At the HSE06 hybrid DFT level, TiMnIr8 (P4/m, #83) shows a formation energy of -0.37 eV per atom.